{"formula": "tetragonal SrLa2Te2F4", "sg": "#139", "case": "+2% strain along [001], no Poisson relaxation", "xc": "HSE12s", "calculated band gap [eV]": 1.37}
{"formula": "rhombohedral TiSeHI", "sg": "#160", "xc": "PBE0", "calculated band gap [eV]": 2.20}
{"formula": "tetragonal Be2GeSiAs4", "sg": "#82", "xc": "HSE06", "calculated band gap [eV]": 1.28}
{"formula": "LiCeSnBr6", "sg": "P-31c", "xc": "HSE06", "calculated band gap [eV]": 3.54}
{"formula": "monoclinic RhOF", "sg": "#4", "xc": "HSE06", "calculated band gap [eV]": 1.53}
{"formula": "Fe2Al5", "sg": "P63/mmc", "xc": "HSE06", "calculated band gap [eV]": 0.00}
{"formula": "orthorhombic Ti5Ga2Te2", "sg": "#64", "xc": "r2SCAN", "calculated band gap [eV]": 0.00}
{"formula": "Zr4GeC2", "sg": "Cmcm", "xc": "r2SCAN", "calculated band gap [eV]": 0.00}
{"formula": "tetragonal Hf4WAl2Si", "sg": "#140", "xc": "r2SCAN", "calculated band gap [eV]": 0.00}
{"formula": "C13H10P4O5", "sg": "C2", "xc": "PBE0", "calculated band gap [eV]": 3.74}
{"formula": "tetragonal Ba2Cu2BiSbF2", "sg": "#99", "xc": "PBEsol", "calculated band gap [eV]": 0.00}
{"formula": "monoclinic Ba2NpO2(PO4)2", "sg": "#12", "xc": "r2SCAN", "calculated band gap [eV]": 1.46}
{"formula": "trigonal BaSrMg4N4", "sg": "#164", "xc": "r2SCAN", "calculated band gap [eV]": 1.36}
{"formula": "K2Sn2O3", "sg": "I213", "xc": "r2SCAN+rVV10", "calculated band gap [eV]": 1.36}
{"formula": "monoclinic CdIn2S2Se2", "sg": "#5", "xc": "HSE06", "calculated band gap [eV]": 2.15, "experiment": "CdIn2S2Se2 (phase not stated): band gap 1.95 eV (298 K)"}
{"formula": "tetragonal Ti4NbRu5", "sg": "#123", "xc": "PBEsol", "calculated band gap [eV]": 0.00}